{"compound": "CaAl2Si2-type BaMg2As2", "space_group": "P-3m1, No. 164", "system": "calculated at 300 K", "method": "r²SCAN+rVV10", "lattice thermal conductivity along the a axis [W/m·K]": 7.2, "lattice thermal conductivity along [010] [W/m·K]": 7.2, "c-axis lattice thermal conductivity [W/m·K]": 5.8}
{"compound": "Y4Ni3Sn", "space_group": "Pmm2, No. 25", "method": "r2SCAN", "PDOS(EF) of yttrium 4d orbitals per eV per atom of Y": 0.86, "PDOS(EF) of nickel 3d orbitals per eV per atom of Ni": 0.37, "PDOS(EF) of tin 5s orbitals per eV per atom of Sn": 0.027, "PDOS(EF) of tin 5p orbitals per eV per atom of Sn": 0.51}
{"compound": "Cu2CdGeTe3S", "space_group": "Cm", "system": "holes", "method": "HSE06 with spin–orbit coupling", "Seebeck coefficient α for a doping density of 1e+18/cm³ at 300 K [μV K⁻¹]": 383, "Seebeck coefficient α for a doping density of 1e+19/cm³ at 300 K [μV K⁻¹]": 200, "Seebeck coefficient α for a doping density of 1e+20/cm³ at 300 K [μV K⁻¹]": 84, "Seebeck coefficient α for a doping density of 1e+21/cm³ at 300 K [μV K⁻¹]": 40}
{"compound": "Cr(OH)3", "space_group": "R-3, No. 148", "method": "r²SCAN+U", "chromium 3d occupation number per atom": 4.0, "occupied Cr 3d band center relative to the valence band maximum [eV]": -2.15, "oxygen 2p occupation number per atom": 5.0, "occupied O 2p band center relative to the valence band maximum [eV]": -4.02, "hydrogen 1s occupation number per atom": 0.3, "occupied H 1s band center relative to the valence band maximum [eV]": -6.52}
{"compound": "CaLaCu10", "space_group": "Pmmm, No. 47", "method": "r2SCAN", "average volume per atom [Å^3/atom]": 15.1}
{"compound": "La2Pd2Al3", "space_group": "C2/m", "method": "r2SCAN", "real dielectric function ε1(633 nm)": -3.4, "imaginary part of the relative permittivity at 633 nm": 18}
{"compound": "AuCrO2", "space_group": "R-3m, No. 166", "system": "at the lattice parameters of AuNiO2", "method": "PBEsol", "lowest zone-center optical phonon frequency (negative if imaginary) [1/cm]": 110.8}
{"compound": "SrZrTeO6", "space_group": "P312, No. 149", "method": "r2SCAN", "specific isochoric heat capacity cv at T = 298 K [J/(g K)]": 0.420}
{"compound": "CaTi2O4", "space_group": "Pnma, No. 62", "method": "r²SCAN+U", "ΔEf [eV per atom]": -3.27}
{"compound": "Ti2CrNiIr2Al2", "space_group": "P-4m2, No. 115", "method": "r²SCAN with spin–orbit coupling", "orbital magnetic moment of titanium with spins along the a axis [μB]": -0.011}
{"compound": "Nb2Fe3Al", "space_group": "P63/mmc, No. 194", "system": "double counting: fixed, bands: pbesol, kelvin: 600", "method": "PBEsol+DMFT at 600 K with a fixed double counting, paramagnetic", "paramagnetic DMFT band gap [eV]": 0.0, "DMFT quasiparticle mass enhancement m*/mb": 2.53, "Sommerfeld constant per formula unit calculated within DMFT [mJ/(mol K²)]": 91.7, "largest long-lived local moment along one axis in paramagnetic DMFT [μB]": 1.10, "largest instantaneous local magnetic moment along one axis from DMFT [μB]": 2.05}
{"compound": "Co2FeGa(110) (Fm-3m)/PrScO3(001) (Pnma), coincidence cell 2", "method": "r²SCAN+rVV10", "remark": "this method failed a lab check: work of separation", "interface separation energy [J/m2]": 1.64}
{"compound": "C16H14N2O4S", "space_group": "P-1, No. 2", "method": "r²SCAN+rVV10", "energy above the ground-state hull [meV/atom]": 216, "cohesive energy Ec [eV per atom]": 5.09, "volumetric mass density [g/cm^3]": 1.54}
{"compound": "BeZn3O4", "space_group": "P-4m2", "method": "r2SCAN", "direction-averaged hole mass mh (harmonic mean) [m_e]": 0.738}
{"compound": "Ti2VW", "space_group": "F-43m", "method": "r2SCAN", "magnetization [T]": 0.44, "spin polarisation P(EF) [%]": 4}
{"compound": "manganese diboride (MnB2)", "space_group": "Pmmn, No. 59", "method": "r2SCAN", "C44 [GPa]": 278, "C55 [GPa]": 201, "C66 [GPa]": 184}